| Crystal | Space group | Theory | Result |
|---|---|---|---|
| CoPdAg$_{2}$In | P3m1 | HSE06 | unit cell volume 93.45 Å³; number of formula units Z 1; volume per atom 18.69 Å³ |
| Sc6ZnSn2 | P-62m | r2SCAN | unit cell volume 206.7 Å³; number of formula units Z 1 |
| NiO (nickel(II) oxide) | P4$_{2}$/mmc | MACE-MPA-0 (machine-learned potential) | unit cell volume (4 atoms) 44.02 Å³ |
| EuOs2As2 | I4/mmm | r2SCAN | unit cell volume (10 atoms) 191.6 Å³ |
| KBiHf2S6 | P4/mmm | r2SCAN | unit cell volume 241.6 Å³; number of atoms in the cell 10 |
| TiSiC$_{2}$ | P3m1 | rev-vdW-DF2 | unit cell volume (8 atoms) 94.06 Å³ |
| Cu$_{2}$InAlO$_{4}$ | P-3m1 | PW91 | unit cell volume 97.38 Å³; number of atoms in the cell 8; volume per atom 12.17 Å³ |
| GdFe2Si2 | I4/mmm | PBEsol | unit cell volume 146.5 Å³; number of atoms in the cell 10 |